r²SCAN gives Ca3MoO6 (space group R-3) a depth of the self-trapped electron's level of 1.45 eV and an electron self-trapping energy of 0.59 eV.